DFT results

With PBEsol, we obtain for La2Sc3Ga2N7 [I4mm] a volume of the unit cell of 364.6 Å³ and a number of formula units Z of 2. With optB88-vdW, we obtain for thorium sesquisulfide [Pnma] a unit cell volume (20 atoms) of 469.6 Å³. With PET-OMat-S (machine-learned potential), we obtain for TiNbWAl [P4mm] a cell volume (4 atoms) of 66.76 Å³. Calculations on Ti2AlB6 [R-3m] with PBEsol yield a cell volume V (hexagonal axes) of 226.1 Å³, a number of atoms in the cell of 27 and a volume per atom of 8.375 Å³. With HISS, we obtain for HfCu5Al4 [P4/mmm] a unit cell volume (Z = 1) of 138.5 Å³ and a volume per atom of 13.85 Å³. With r²SCAN, we obtain for SrGeP2 [I-4m2] a unit-cell volume (8 atoms) of 180.7 Å³ and a volume per atom of 22.59 Å³. Calculations on Ti2FePtNi4Pd4 [P1] with PBEsol yield a cell volume V of 156.5 Å³ and a number of atoms in the cell of 12. With r2SCAN+rVV10, we obtain for KSe4S5 [P-1] a volume of the conventional unit cell (20 atoms) of 579.2 Å³. Calculations on europium diselenide [I4/mcm] with optB88-vdW yield a unit cell volume of 310.2 Å³ and a number of formula units Z of 4. Calculations on CdZnSnGeO6 [R3] with PBEsol yield a cell volume V (hexagonal axes) of 343.4 Å³ and a number of formula units Z of 3. With PET-MAD-S 1.6 (machine-learned potential), we obtain for lithium hexafluoroplumbate [P321] a cell volume V (Z = 3) of 320.0 Å³. Calculations on KLi2As [Pmmn] with PBEsol yield a unit-cell volume (Z = 2) of 182.5 Å³. With HSE06, we obtain for chalcopyrite cadmium germanium phosphide [I-42d] a volume of the conventional unit cell (Z = 4) of 359.8 Å³. Calculations on GaBNP [Pmc21] with HSE06 yield a cell volume of 93.99 Å³, a number of formula units Z of 2 and a volume per atom of 11.75 Å³. With PET-OMat-S (machine-learned potential), we obtain for CaPtSiGe2 [I4mm] a volume of the unit cell (Z = 2) of 194.9 Å³ and a volume per atom of 19.49 Å³. Calculations on Rh4Sb4SeS3 [R3] with SevenNet-0 (machine-learned potential) yield a conventional cell volume (hexagonal axes) of 695.0 Å³ and a number of formula units Z of 3.